CsV(SO4)2 (P-3)
functional: r²SCAN
volume of the conventional unit cell (12 atoms): 183.5 Å³

tetragonal In2GaN3 (P-4m2, #115)
functional: PET-OMAD-S+D3(BJ) (machine-learned potential)
unit-cell volume: 165.4 Å³
number of atoms in the cell: 12
volume per atom: 13.78 Å³

BaMgO2 (P4/mmm)
functional: MACE-MPA-0 (machine-learned potential)
unit cell volume: 69.08 Å³
number of formula units Z: 1
volume per atom: 17.27 Å³

YZrCo3Al (R3m)
functional: HSE06
cell volume V (hexagonal axes, 18 atoms): 269.9 Å³

tetragonal ZnB2O4 (zinc metaborate) (I-4, #82)
functional: r²SCAN
cell volume V (14 atoms): 116.1 Å³

rhombohedral Na2PbHf3O8 (R3m, #160)
functional: r²SCAN
unit cell volume (hexagonal axes): 625.4 Å³
number of formula units Z: 3

trigonal HfSnS2Se2 (P-3m1, #164)
functional: LDA
cell volume (6 atoms): 133.9 Å³

TlAsS2 (P21/c)
functional: MS2
unit cell volume: 844.8 Å³
number of atoms in the cell: 32

tetragonal Ca5Y2O7 (I4/mmm, #139)
functional: r²SCAN
cell volume V (28 atoms): 385.0 Å³
volume per atom: 13.75 Å³

monoclinic InGa4AlN6 (Cm, #8)
functional: r²SCAN
unit cell volume (24 atoms): 283.9 Å³

trigonal TlCo2Cl6 (P-31m, #162)
functional: r2SCAN+U
unit cell volume: 214.5 Å³
number of formula units Z: 1

Hf3TaN4 (Pmm2)
functional: MACE-MPA-0 (machine-learned potential)
cell volume: 90.86 Å³
number of atoms in the cell: 8

rhombohedral TeO3 (tellurium(VI) oxide) (R-3c, #167)
functional: PET-MAD-S 1.6 (machine-learned potential)
unit cell volume (hexagonal axes): 277.3 Å³
number of atoms in the cell: 24

hexagonal CaZnOS (calcium zinc oxysulfide) (P6_3mc, #186)
functional: BEEF-vdW
unit-cell volume (Z = 2): 144.1 Å³

cubic Y2Mo2O7 (Fd-3m, #227)
functional: r²SCAN
volume of the conventional unit cell (Z = 8): 1082 Å³
volume per atom: 12.30 Å³

orthorhombic Sr2GaGeP (Cmc2_1, #36)
functional: r2SCAN+rVV10
volume of the unit cell (20 atoms): 541.6 Å³